Compound; Symmetry; Theory; Remark; Result
Ca2MgTeO6; R3, #146; hybrid DFT (HSE06); -; net moment per formula unit 0.00 μB
K2CrNpSe4; P2/m, #10; r2SCAN+rVV10; -; magnetic moment 7.00 μB per formula unit
Rb2MnTe2; Ibam, #72; WC; other calculations of this phase find no net moment; magnetic moment per formula unit 5.0 μB
SrZrO3; P63/mmc; DFT (r2SCAN); -; net moment 0.00 μB/formula unit
YMgPb; I4/mmm, #139; DFT (r2SCAN); -; net moment per formula unit 0.00 μB
cubic perovskite potassium trifluoromanganate; -; DFT-PBEsol; not the ground state; magnetic moment 5.0 μB/formula unit
Bi3(TeO6)(BO3); P6_3, #173; DFT (r2SCAN); -; total magnetic moment per formula unit 0.00 μB
cubic carnegieite NaAlSiO4; -; DFT (r2SCAN); -; total magnetic moment 0.00 μB per formula unit
ScMg3Al5C6; Cm, #8; r2SCANh; -; magnetic moment 0.00 μB per formula unit
Ra2SrBi2; P-3m1, #164; r2SCAN+rVV10; -; total spin moment per formula unit 0.00 μB
Ge5As4; C2/m, #12; DFT (r2SCAN); -; magnetic moment 0.00 μB per formula unit
PrPt2O4; I4_1/a, #88; DFT-PBE; 4f moments left out; magnetic moment 0.00 μB/formula unit
ScRh2Zn5; R-3m; DFT (r2SCAN); -; magnetic moment 0.00 μB per formula unit
TiCr2MoN4; Pmm2, #25; DFT (r2SCAN); another spin order may be lower; net moment 0.94 μB/formula unit
Fe2CrO3F3; P-3, #147; r2SCAN+U; the magnetic order is undecided; total magnetic moment per formula unit 3.00 μB
Bi12GeO20; I23; DFT (r2SCAN); -; magnetic moment 0.00 μB/formula unit
SmMnSi; P4/nmm, #129; hybrid DFT (HSE06); other calculations of this phase find no net moment; total spin moment 10.00 μB/formula unit
FrPu2Cl7; Cmmm; r2SCAN+U; -; net magnetic moment 0.00 μB/formula unit
ZnGa2P2S; Cmc2_1, #36; DFT (r2SCAN); -; total spin moment per formula unit 0.00 μB
defect stannite zinc indium selenide; -; r2SCAN+rVV10; -; total magnetic moment per formula unit 0.00 μB
Na6TiBr8; R-3m, #166; r2SCAN+U+rVV10; -; total spin moment 2.00 μB per formula unit
CuBe4Al; F-43m, #216; DFT (r2SCAN); -; magnetic moment 0.00 μB/formula unit
Fe13Ni3; P4/mmm, #123; AM05; another spin order may be lower; total magnetic moment per formula unit 33.80 μB
GeSb3Te6; P21/m; r2SCAN+rVV10; -; magnetic moment 0.00 μB/formula unit
Nb36Ga17GeC18; P-6m2; DFT (r2SCAN); -; total magnetic moment 0.00 μB per formula unit
Rb2GeCl6; Fm-3m, #225; r2SCAN+rVV10; -; total magnetic moment per formula unit 0.00 μB
Rb3Co2O5; Ama2, #40; r2SCAN+U; the magnetic order is undecided; magnetic moment per formula unit 1.0 μB
hafnium silicon selenide (HfSiSe); P4/nmm, #129; r2SCAN+rVV10; -; total spin moment per formula unit 0.00 μB
BaAg2VS4; I222, #23; hybrid DFT (HSE06); -; total magnetic moment per formula unit 1.00 μB
Al6Zr20N15; Amm2; DFT-PBEsol; -; total spin moment per formula unit 0.00 μB
LiAgV2O6; C2/c, #15; PBE+U; -; total magnetic moment per formula unit 0.00 μB
wolframite-type magnesium wolframate; P2/c, #13; hybrid DFT (HSE06); -; net magnetic moment 0.00 μB per formula unit